{"formula": "La6CSe5", "sg": "C2/m", "xc": "r²SCAN+rVV10", "CIE 1976 lightness": 47, "CIE a*": 2, "CIE 1976 b* coordinate": -3, "C* (CIELAB color)": 3}
{"formula": "V2NiRh5", "sg": "I4/mmm", "xc": "r²SCAN", "CIE 1976 lightness": 89, "CIE a*": -1, "CIE 1976 b* coordinate": 1, "C* (CIELAB color)": 1}
{"formula": "LaCo2BP", "sg": "I4mm", "xc": "r²SCAN", "CIE 1976 lightness": 76, "CIE a*": 2, "CIE 1976 b* coordinate": 11, "C* (CIELAB color)": 11}
{"formula": "Ti2Ni2SnSb", "sg": "R3m", "xc": "r²SCAN", "CIE 1976 lightness": 76, "CIE a*": 2, "CIE 1976 b* coordinate": -1, "C* (CIELAB color)": 2}